DFT results

AlCaPd (Pbcm) was studied in r2SCAN, where its volume-normalized absorption cross section of a small nanosphere in water (400–700 nm) equals 27 μm²/μm³ and its volume-normalized absorption cross section of a small nanosphere in water (700–1350 nm) equals 5.2 μm²/μm³.

Within r2SCAN, titanium trialuminide (TiAl<sub>3</sub>) (I4/mmm) is found to have a volume-normalized absorption cross section of a small nanosphere in water (400–700 nm) of 10 μm²/μm³ and a volume-normalized absorption cross section of a small nanosphere in water (700–1350 nm) of 4.0 μm²/μm³.

Within r2SCAN, Ag<sub>6</sub>AlCa<sub>12</sub> (Im-3) is found to have a volume-normalized absorption cross section of a small nanosphere in water (400–700 nm) of 44 μm²/μm³ and a volume-normalized absorption cross section of a small nanosphere in water (700–1350 nm) of 6.3 μm²/μm³.

Within r2SCAN, Au<sub>2</sub>BiPd (F-43m) is found to have a volume-normalized absorption cross section of a small nanosphere in water (400–700 nm) of 15 μm²/μm³ and a volume-normalized absorption cross section of a small nanosphere in water (700–1350 nm) of 4.8 μm²/μm³.

Within r2SCAN, Ge<sub>2</sub>MnRuSr (I-4m2) is found to have a volume-normalized absorption cross section of a small nanosphere in water (400–700 nm) of 15 μm²/μm³ and a volume-normalized absorption cross section of a small nanosphere in water (700–1350 nm) of 6.1 μm²/μm³.

Within r2SCAN, Ba2MgAu3Ga4 (P-4m2) is found to have a volume-normalized absorption cross section of a small nanosphere in water (400–700 nm) of 23 μm²/μm³ and a volume-normalized absorption cross section of a small nanosphere in water (700–1350 nm) of 6.1 μm²/μm³.

Within r2SCAN, LaZr3N4 (P63/mmc) is found to have a volume-normalized absorption cross section of a small nanosphere in water (400–700 nm) of 44 μm²/μm³ and a volume-normalized absorption cross section of a small nanosphere in water (700–1350 nm) of 3.4 μm²/μm³.

Within r2SCAN, Ag<sub>6</sub>AuSn (P-6m2) is found to have a volume-normalized absorption cross section of a small nanosphere in water (400–700 nm) of 19 μm²/μm³ and a volume-normalized absorption cross section of a small nanosphere in water (700–1350 nm) of 2.0 μm²/μm³.